Simulation summary

r²SCAN+rVV10 predicts that CrSCl in #74 (remark: the magnetic order is undecided) has a net magnetic moment of 0.00 μB/atom.